Experimentally, Ga0.25Al0.75N (alloy, P63mc) has an electron mobility of 23.3 cm²/(V s) (film, 8.1e+18 carriers per cm³, n-type, Si-doped). Within PBEsol on HSE06 bands + spin-orbit coupling, tetragonal ordered Ga0.25Al0.75N [I-42m] (-1.5% biaxial strain in the (100) plane) is found to have a directionally averaged electron mobility at room temperature of 488.3 cm2/V·s, an average electron mobility in the strained plane at room temperature of 456.8 cm2/V·s, an electron mobility perpendicular to the strained plane at room temperature of 551.3 cm2/V·s, an isotropically averaged hole mobility (T = 300 K) of 41.35 cm2/V·s, an in-plane averaged hole mobility μh (strained plane, T = 300 K) of 45.62 cm2/V·s and a μp normal to the strained plane at room temperature of 32.80 cm2/V·s.
Within r²SCAN+rVV10, orthorhombic Rb3PdP [Cmcm] is found to have a volume of 36.2 Å³/atom.